Calculated properties

Rb3Ag2GaS4 in P21/c; r²SCAN+rVV10; unit cell volume 1182 Å³; number of atoms in the cell 40
PbGa2Br2Cl2 in C2/m, No. 12; r²SCAN+rVV10; unit cell volume 425.0 Å³; number of atoms in the cell 14; volume per atom 30.36 Å³
sulvanite-type Cu3VSe4; DFT (PBEsol); cell volume V (Z = 1) 166.3 Å³
Au2SO4 in Fddd; PBE+D3(BJ); volume of the unit cell 921.2 Å³; number of formula units Z 8
Ta3Cd2 in I4/mmm; PET-MAD-S 1.6 (machine-learned potential) (remark: doubtful: it relaxed to a cell whose proportions differ from the given one's by over 8%); unit-cell volume 190.6 Å³; number of atoms in the cell 10; volume per atom 19.06 Å³
MnNi5 in Cmmm, No. 65; SevenNet-l3i5 (machine-learned potential); volume of the unit cell (Z = 2) 131.7 Å³; volume per atom 10.97 Å³
La2ThSnS3 in Cc, No. 9; r²SCAN+rVV10; volume of the conventional unit cell 707.8 Å³; number of atoms in the cell 28
Cd4TeSe3 in P-43m; BLYP+D3(BJ)+SOC; unit cell volume (8 atoms) 239.9 Å³
K2NaAlH5 in Amm2, No. 38; r2SCAN meta-GGA; unit cell volume 1067 Å³; number of atoms in the cell 72
PtAu in Pmmn, No. 59; DFT (PBEsol); unit cell volume (Z = 2) 63.91 Å³
CoRhPt2Cu2 in Pmm2, No. 25; DFT (PBEsol); unit cell volume 77.87 Å³; number of atoms in the cell 6
Al2Mo3O12 in Pbcn, No. 60; r²SCAN+U; unit-cell volume (Z = 4) 1036 Å³; volume per atom 15.24 Å³
Sc6Se5S in C2/m, No. 12; r2SCAN meta-GGA; unit cell volume 482.2 Å³; number of atoms in the cell 24
SrPtAs in I41md; SCAN; unit cell volume 272.5 Å³; number of atoms in the cell 12; volume per atom 22.71 Å³
Pb3Cr2O7 in Cmc21, No. 36; PBE+U; cell volume (Z = 4) 691.7 Å³
BiBO3 in P21/c, No. 14; r²SCANh; unit-cell volume 261.6 Å³; number of atoms in the cell 20
BaSrLaRuO6 in R3, No. 146; DFT (PBEsol) (remark: not the ground state); cell volume (hexagonal axes) 447.8 Å³; number of atoms in the cell 30
Zr2V3Fe in R-3m, No. 166; MACE-MPA-0 (machine-learned potential); volume of the unit cell (hexagonal axes, Z = 3) 288.5 Å³
A15 Nb3Bi; PET-OMAD-S (machine-learned potential); unit-cell volume 149.7 Å³; number of atoms in the cell 8
LuWO4 in Cmmm, No. 65; r2SCAN meta-GGA; conventional cell volume (Z = 2) 150.3 Å³
Fe2Co2N in P4/mmm, No. 123; DFT (PBE); unit cell volume 52.60 Å³; number of atoms in the cell 5; volume per atom 10.52 Å³
Ti2AlC MAX phase in P63/mmc; rev-vdW-DF2; volume of the unit cell 110.5 Å³; number of atoms in the cell 8
B3 BeS; DFT (PBEsol); unit cell volume (Z = 4) 113.4 Å³
Cu6Ru6Nb3Ir in P3m1, No. 156; DFT (PBEsol); cell volume 216.5 Å³; number of formula units Z 1
LaSc2NSe2 in P-3m1; mBEEF; unit-cell volume (6 atoms) 114.8 Å³
huanzalaite (MgWO4); r²SCAN+U; cell volume 131.2 Å³; number of atoms in the cell 12
InGa5Te4S2 in Cm, No. 8; r²SCAN+D3(BJ); cell volume (Z = 2) 685.5 Å³
NiAl3 in C2/m, No. 12; PET-OMat-S (machine-learned potential); unit-cell volume 113.2 Å³; number of formula units Z 2
Li2Ca2AsP in P-4m2, No. 115; DFT (PBEsol); cell volume V (6 atoms) 137.9 Å³
Ti5Se4 in I4/m, No. 87; DFT (PBEsol); unit cell volume 315.3 Å³; number of atoms in the cell 18; volume per atom 17.52 Å³
TiO in P63/mmc, No. 194; SevenNet-l3i5 (machine-learned potential); cell volume V (Z = 2) 39.29 Å³
SrRu2SiP in I4mm; LAK; conventional cell volume (Z = 2) 185.3 Å³